DFT results

compound, space group, theory, result
C28H28N2O8, P-1, r2SCAN+rVV10, conventional cell volume (66 atoms) 606.5 Å³; volume per atom 9.190 Å³
Gd3CuO6, P-1, DFT-HSE06, unit cell volume 134.0 Å³; number of atoms in the cell 10; volume per atom 13.40 Å³
TiMo2RuN4, P-3m1, DFT-r2SCAN, unit cell volume 78.89 Å³; number of formula units Z 1
B4AsP3, P-43m, MACE-MPA-0 (machine-learned potential), unit-cell volume 97.21 Å³; number of atoms in the cell 8
lanthanum scandate (LaScO3), Imma, DFT-PBEsol, unit-cell volume 261.9 Å³; number of formula units Z 4
AgZnGe, F-43m, DFT-PBEsol, unit-cell volume (12 atoms) 221.6 Å³
HfTiVInC, Pmmm, r2SCAN+SOC, volume of the unit cell 77.79 Å³; number of atoms in the cell 5; volume per atom 15.56 Å³
TbAg2Ga, Fm-3m, MACE-MPA-0 (machine-learned potential), volume of the unit cell 323.5 Å³; number of formula units Z 4; volume per atom 20.22 Å³
LaNiGe2, Pnma, r2SCAN+rVV10, unit cell volume 309.3 Å³; number of atoms in the cell 16
In3Al2Sb5, Cm, PET-MAD-S 1.6+D3(BJ) (machine-learned potential), cell volume V 642.2 Å³; number of atoms in the cell 20
LiFe2Co3O8, R3m, PBE+U, cell volume V (hexagonal axes) 412.9 Å³; number of formula units Z 3
ordered HfTa0.5Nb0.5C2, R-3m, DFT-r2SCAN, unit cell volume (hexagonal axes) 282.5 Å³; number of atoms in the cell 24